First-principles data

Within spin-polarised G0W0@r²SCAN (with PBE+U's spin-orbit coupling added), KNiO$_{2}$ (C2/m, No. 12) (start: r²SCAN) is found to have a QP gap E$_{g}$ (G0W0/r2SCAN, with spin-orbit interaction) of 1.50 eV, a CBM exchange splitting Δ$_{ex}$ (G₀W₀/r²SCAN + SOC) of 0.00 eV and a r2SCAN+G0W0+SOC separation between the conduction band edge and the lowest unoccupied d state of 0.00 eV.